Computed values

Crystal & Symmetry & System & Functional & Remark & Result \\
\hline
Sr2CdBiSb & Cmc21 & - & DFT-r2SCAN & without LO-TO splitting & highest phonon wavenumber at q = 0 (without LO–TO splitting) 152 1/cm \\
ordered Sr$_{0.5}$Ca$_{2.5}$P$_2$ & C2/m, monoclinic & - & r2SCAN+rVV10 & - & electron density-of-states effective mass 1.2 m_0; effective density of states for electrons at room temperature 3.3e+19 cm^-3; energy offset of the second conduction band from the first 0.61 eV; m$_h$ 0.76 m_0; valence band DOS mass 1.2 m_0; 300 K effective density of valence-band states N$_V$ 3.3e+19 cm^-3 \\
GeMoO$_4$ & I4$_1$md, tetragonal & - & r2SCAN+U & - & magnetization M 0.33 μB per atom \\
HfZrO4 & Pc & Ga on Hf's site next to Sr on Hf's site, an ordered alloy & PBE0 & the host may rearrange around Ga_Hf–Sr_Hf(0) & E$_{bind}$ ($\mathrm{Ga_{Hf}}$[0] + $\mathrm{Sr_{Hf}}$[0] -> ($\mathrm{Ga_{Hf}}$–$\mathrm{Sr_{Hf}}$)[0], positive means attraction) 1.19 eV \\
AgCmS$_2$ & P2$_1$/c, monoclinic & - & DFT-r2SCAN & - & average electron effective mass 0.55 m_0 \\
1T-hafnium disulfide & P$\bar{3}$m1, trigonal & - & r2SCAN with spin–orbit coupling & The undoped crystal's own electrons and holes change the coefficient by 10 μV/K or more up to 10¹⁸ per cm³ at 900 K, and the second set's often at heavier doping and lower temperature too. Those values hang on the gap, and on giving electrons and holes the same relaxation time. r2SCAN usually makes a gap too narrow. HSE06 gives these bands a gap of 1.84 eV & undoped electrical conductivity over relaxation time at 600 K 4.4e-05 ×10¹⁸ per Ω m s; undoped electrical conductivity over relaxation time at 900 K 0.0059 ×10¹⁸ per Ω m s \\
Sr$_8$In$_2$P & C2/m, monoclinic & - & DFT-r2SCAN & - & density of states at the Fermi level 0.60 per eV per atom \\
YMgAl4 & P-3m1 & - & DFT-r2SCAN & - & unscreened plasma frequency 3.95 eV; rms Fermi velocity ⟨v_F²⟩^(1/2) 5.30 ×10⁵ m/s; λ × ρ$_0$ 18.2 ×10⁻¹⁶ Ω m²; min. plasma freq. 3.66 eV; ħω_p (max) 4.09 eV; product of resistivity and electron mean free path along the most favourable axis 16.9 ×10⁻¹⁶ Ω m² \\